compound & symmetry & measured & theory & result \\
\hline
TiTa$_{5}$C$_{6}$ & P$\bar{3}$m1 & - & PBEsol+DMFT & electronic heat capacity coefficient γ 9.58 mJ/(mol K²) \\
FeCoRh$_{2}$ & I$\bar{4}$m2 & - & r²SCAN & energy above hull 97 meV/atom; cohesive energy 5.10 eV/atom; states at Fermi level 0.70 per eV per atom; unenhanced Sommerfeld coefficient 6.64 mJ/(mol K²); density 10.21 g/cm³ \\
α-Ga$_{2}$O$_{3}$ & - & Ga2O3 (C2/m): heat capacity = 22.433 cal/(mol K) (298 K) & r²SCAN & isochoric heat capacity (50 K) 8.0 J/(mol K); isochoric heat capacity (100 K) 30.5 J/(mol K); isochoric heat capacity (200 K) 70.0 J/(mol K); isochoric heat capacity (298 K) 92.0 J/(mol K); isochoric heat capacity (600 K) 114.5 J/(mol K); isochoric heat capacity (1000 K) 121.0 J/(mol K) \\
SrCoIrSi$_{2}$ & I$\bar{4}$m2 & - & r²SCAN & energy above hull 2 meV/atom; cohesive energy 5.30 eV/atom; states at Fermi level 0.27 per eV per atom; unenhanced Sommerfeld coefficient 3.15 mJ/(mol K²); density 7.59 g/cm³; formation energy with spin-orbit coupling -0.697 eV/atom \\